Calculations on a sheet of InSb2Te4 (R-3m) (1 layer) with LDA (remark: doubtful) yield a DOS near EF (about ±0.2 eV) of 0.521 states/eV per atom.
With r²SCAN, we obtain for ScPdIn (No. 189) a real part of the dielectric function at 633 nm of -6.4 and an absorptive part ε2 of the complex permittivity for 633 nm light of 25.
Calculations on cobalt digermanide (No. 58) with r²SCAN yield an incompressibility of 110 GPa.
Calculations on NbV₄Ga (No. 65) with r²SCAN yield a ρλ figure of merit along the worst transport axis of 24.0 ×10⁻¹⁶ Ω m².
With r2SCAN+rVV10 with HSE06 band edges, we obtain for P-31m Li2ZrF6(10-10) on P212121 GeF2(101) a valence band offset ΔEv (positive if lower in the substrate) of -3.06 eV and a conduction band offset ΔEc (positive if lower in the substrate) of 0.778 eV.
With PBEsol, we obtain for PuCo2 (Fd-3m) (remark: doubtful; without LO-TO splitting) an ω_max(Γ) of 288 cm^-1.
Calculations on GaCrBr2F (P4/mmm) with r2SCAN+U yield a volume of 23 Å³ per atom.
Calculations on the (0001) facet of VCo₃Ni₃ (No. 176) (t_film = 10.0 Å) with PBEsol+DMFT yield a maximum long-time d-shell magnetic moment in the paramagnetic phase of 0.886 Bohr magnetons, a largest instantaneous d-electron local moment of 2.191 Bohr magnetons and a quasiparticle mass enhancement of 2.227.
With r²SCAN, we obtain for strontium magnesium fluoride (No. 36) a convex hull distance ΔE_hull of 18 meV atom⁻¹, an atomisation energy per atom of 5.19 eV per atom and a density ρ of 3.92 g/cm^3. In experiments on SrMgF4 (Cmcm), the density is 3.9 g/cm³ (X-ray density, X-ray powder diffraction).
Calculations on RbCuMn₂Cl₈ (No. 147) with r2SCAN+U+rVV10 shifted to the HSE06 gap yield a theoretical optical absorption onset relative to Eg of 0.17 eV, an E_onset (direct absorption, α = 10/μm) of 1.02 eV, an α_dir(589 nm) of 13 per μm and an ideal solar cell efficiency η (thickness L = 0.5 μm, direct absorption) of 22.8 %.
Calculations on ZrV(PO₄)₂ (No. 12) with HSE06 yield an electronic contribution to the dielectric constant of 3.29, a n of 1.81, an optical anisotropy Δn of 0.119, a below-gap reflectance of 0.084 and a high-frequency polarizability α∞ of 14.8 Å³ per formula unit.
Calculations on a (100)-cut slab of YAuCuSi₂ (≈10-Å-thick layer) with optB88-vdW yield a DOS near EF (about ±0.2 eV) of 0.407 states/eV per atom.